First-principles data

Rb4CaPu3O12 in Im-3m by r2SCAN+U → rubidium 4p occupation number per atom 5.9, rubidium 4p band centre (filled states only, valence band top at zero) -9.44 eV, plutonium 6d occupation number per atom 1.6, plutonium 6d band centre (filled states only, valence band top at zero) -3.56 eV, plutonium 5f occupation number per atom 4.7, plutonium 5f band centre (filled states only, valence band top at zero) -2.18 eV
CoZnGa in Pmmm by r²SCAN → cobalt 3d occupation number per atom 8.0, occupied Co 3d band center relative to the Fermi level -1.61 eV, zinc 3d occupation number per atom 10, occupied Zn 3d band center relative to the Fermi level -6.96 eV, gallium 4s occupation number per atom 1.3, occupied Ga 4s band center relative to the Fermi level -6.67 eV
Ba6Y3Cu6Co3O22 in P2/m by r2SCAN+U → cobalt 3d occupation number per atom 6.9, occupied Co 3d band center relative to the Fermi level -4.51 eV, oxygen 2p occupation number per atom 5.1, occupied O 2p band center relative to the Fermi level -2.54 eV
Sr2ScNi3As4 in P-4m2 by r²SCAN → arsenic 4p occupation number per atom 4.1, occupied As 4p band center relative to the Fermi level -3.45 eV
YFeIrGe2 in I-4m2 by r²SCAN → yttrium 4d occupation number per atom 2.1, occupied Y 4d band center relative to the Fermi level -2.93 eV, iron 3d occupation number per atom 6.8, occupied Fe 3d band center relative to the Fermi level -2.69 eV, iridium 5d occupation number per atom 8.1, occupied Ir 5d band center relative to the Fermi level -3.39 eV
Pd5Sn in C2/m by r²SCAN → palladium 4d occupation number per atom 9.4, occupied Pd 4d band center relative to the Fermi level -2.58 eV, tin 5s occupation number per atom 1.3, occupied Sn 5s band center relative to the Fermi level -8.15 eV, tin 5p occupation number per atom 2.4, occupied Sn 5p band center relative to the Fermi level -4.17 eV
VMo2B4 in Immm by r²SCAN → vanadium 3d occupation number per atom 3.9, occupied V 3d band center relative to the Fermi level -3.14 eV, molybdenum 4d occupation number per atom 5.2, occupied Mo 4d band center relative to the Fermi level -3.88 eV, boron 2p occupation number per atom 2.5, occupied B 2p band center relative to the Fermi level -5.86 eV
Rb3Y3SnS8 in R-3m by r2SCAN+rVV10 → rubidium 4p occupation number per atom 6.0, rubidium 4p band centre (filled states only, valence band top at zero) -10.04 eV, yttrium 4d occupation number per atom 1.7, tin 5s occupation number per atom 1.2, tin 5s band centre (filled states only, valence band top at zero) -7.19 eV, tin 5p occupation number per atom 1.9
ordered Ta0.5Nb0.5Zn in P4/mmm by r²SCAN → tantalum 5d occupation number per atom 4.4, occupied Ta 5d band center relative to the Fermi level -2.11 eV, niobium 4d occupation number per atom 4.8, occupied Nb 4d band center relative to the Fermi level -2.09 eV, zinc 3d occupation number per atom 9.9, occupied Zn 3d band center relative to the Fermi level -7.40 eV
ZrRh6Zn5 in Cmmm by r²SCAN → zirconium 4d occupation number per atom 3.0, occupied Zr 4d band center relative to the Fermi level -3.09 eV, rhodium 4d occupation number per atom 8.6, occupied Rh 4d band center relative to the Fermi level -2.20 eV, zinc 3d occupation number per atom 10, occupied Zn 3d band center relative to the Fermi level -6.85 eV
SrAu5Al2 in Immm by r²SCAN → gold 5d occupation number per atom 9.7, occupied Au 5d band center relative to the Fermi level -4.84 eV, aluminum 3p occupation number per atom 2.5, occupied Al 3p band center relative to the Fermi level -3.61 eV
EuZnB5O10 in P2_1/c by r²SCAN → europium 5d occupation number per atom 1.1, europium 5d band centre (filled states only, valence band top at zero) -3.14 eV, europium 4f occupation number per atom 6.2, europium 4f band centre (filled states only, valence band top at zero) -0.89 eV, zinc 3d occupation number per atom 10, zinc 3d band centre (filled states only, valence band top at zero) -4.08 eV
Mn2Ni9Sn in P4/mmm by r²SCAN → tin 5p occupation number per atom 3.1, occupied Sn 5p band center relative to the Fermi level -4.65 eV
ordered LiIn0.5Al0.5F3 in Imm2 by r²SCAN → fluorine 2p occupation number per atom 5.7, fluorine 2p band centre (filled states only, valence band top at zero) -3.97 eV
Ca10AlTi8NbSi10O50 in P-1 by r²SCAN → silicon 3p occupation number per atom 0.9, silicon 3p band centre (filled states only, valence band top at zero) -4.10 eV, oxygen 2p occupation number per atom 5.1, oxygen 2p band centre (filled states only, valence band top at zero) -2.36 eV
Am4Pd3Cu in Pmm2 by r²SCAN → copper 3d occupation number per atom 9.7, occupied Cu 3d band center relative to the Fermi level -3.10 eV
S2I2O11 in Pna2_1 by r2SCAN+rVV10 → sulfur 3p occupation number per atom 1.3, sulfur 3p band centre (filled states only, valence band top at zero) -6.18 eV, iodine 5p occupation number per atom 2.2, iodine 5p band centre (filled states only, valence band top at zero) -5.09 eV, oxygen 2p occupation number per atom 4.8, oxygen 2p band centre (filled states only, valence band top at zero) -2.58 eV
FeSc(AsO4)2 in I-4m2 by r2SCAN+U → arsenic 4p occupation number per atom 1.2, arsenic 4p band centre (filled states only, valence band top at zero) -4.53 eV, oxygen 2p occupation number per atom 5.0, oxygen 2p band centre (filled states only, valence band top at zero) -2.29 eV
Mg2Pt5Sn in Pbam by r²SCAN → platinum 5d occupation number per atom 9.2, occupied Pt 5d band center relative to the Fermi level -3.41 eV, tin 5s occupation number per atom 1.4, occupied Sn 5s band center relative to the Fermi level -8.88 eV, tin 5p occupation number per atom 3.0, occupied Sn 5p band center relative to the Fermi level -4.61 eV
LiAcBiH in P3m1 by r²SCAN → actinium 6d occupation number per atom 2.1, actinium 5f occupation number per atom 0.4, actinium 5f band centre (filled states only, valence band top at zero) -1.86 eV, bismuth 6s occupation number per atom 1.5, bismuth 6s band centre (filled states only, valence band top at zero) -9.79 eV, bismuth 6p occupation number per atom 4.0
KMg2Cd2As3 in R-3m by r2SCAN+rVV10 → arsenic 4p occupation number per atom 4.8, arsenic 4p band centre (filled states only, valence band top at zero) -2.49 eV
Ca2Ni3PtSi4 in P-4m2 by r²SCAN → nickel 3d occupation number per atom 8.9, occupied Ni 3d band center relative to the Fermi level -2.32 eV, platinum 5d occupation number per atom 9.0, occupied Pt 5d band center relative to the Fermi level -4.62 eV, silicon 3p occupation number per atom 3.2, occupied Si 3p band center relative to the Fermi level -3.59 eV
Rb2Cu2NiCl6 in P-1 by r2SCAN+U+rVV10 → rubidium 4p occupation number per atom 6.0, rubidium 4p band centre (filled states only, valence band top at zero) -10.70 eV, copper 3d occupation number per atom 9.8, copper 3d band centre (filled states only, valence band top at zero) -1.01 eV, nickel 3d occupation number per atom 8.3, nickel 3d band centre (filled states only, valence band top at zero) -4.57 eV
Yb2Au2Pb in P4/mbm by r²SCAN → ytterbium 5d occupation number per atom 1.9, occupied Yb 5d band center relative to the Fermi level -3.42 eV, ytterbium 4f occupation number per atom 13.7, occupied Yb 4f band center relative to the Fermi level -0.30 eV, gold 5d occupation number per atom 9.6, occupied Au 5d band center relative to the Fermi level -4.95 eV
Na2NpN3 in C2/m by r²SCAN → neptunium 6d occupation number per atom 2.1, neptunium 6d band centre (filled states only, valence band top at zero) -3.27 eV, neptunium 5f occupation number per atom 3.8, neptunium 5f band centre (filled states only, valence band top at zero) -1.69 eV, nitrogen 2p occupation number per atom 3.8, nitrogen 2p band centre (filled states only, valence band top at zero) -2.22 eV
Pb2BiAuTe2S3 in Pmmn by r2SCAN+rVV10 → lead 6s occupation number per atom 1.9, occupied Pb 6s band center relative to the Fermi level -7.68 eV, lead 6p occupation number per atom 1.6, bismuth 6s occupation number per atom 1.9, occupied Bi 6s band center relative to the Fermi level -10.93 eV, bismuth 6p occupation number per atom 2.2
Ir2Cu2Zn5 in P-1 by r²SCAN → iridium 5d occupation number per atom 8.6, occupied Ir 5d band center relative to the Fermi level -2.54 eV, copper 3d occupation number per atom 9.8, occupied Cu 3d band center relative to the Fermi level -3.03 eV, zinc 3d occupation number per atom 10, occupied Zn 3d band center relative to the Fermi level -7.45 eV
Y2W2C3 in C2/m by r²SCAN → yttrium 4d occupation number per atom 2.0, tungsten 5d occupation number per atom 4.7, occupied W 5d band center relative to the Fermi level -3.33 eV, carbon 2p occupation number per atom 3.2, occupied C 2p band center relative to the Fermi level -3.73 eV
LiRaP in Pnma by r2SCAN+rVV10 → phosphorus 3p occupation number per atom 4.9, phosphorus 3p band centre (filled states only, valence band top at zero) -1.00 eV
Pt9AgGa2 in P4/mmm by r²SCAN → gallium 4p occupation number per atom 2.1, occupied Ga 4p band center relative to the Fermi level -5.04 eV
Th3Ni3Sn4 in I-43d by r²SCAN → thorium 6d occupation number per atom 3.0, occupied Th 6d band center relative to the Fermi level -2.35 eV, thorium 5f occupation number per atom 0.5, occupied Th 5f band center relative to the Fermi level -1.43 eV, nickel 3d occupation number per atom 8.9, occupied Ni 3d band center relative to the Fermi level -1.80 eV
Cs3Ag2O4 in Cmcm by r²SCAN → cesium 5p occupation number per atom 5.9, cesium 5p band centre (filled states only, valence band top at zero) -8.66 eV, silver 4d occupation number per atom 9.3, silver 4d band centre (filled states only, valence band top at zero) -4.52 eV, oxygen 2p occupation number per atom 5.1, oxygen 2p band centre (filled states only, valence band top at zero) -2.55 eV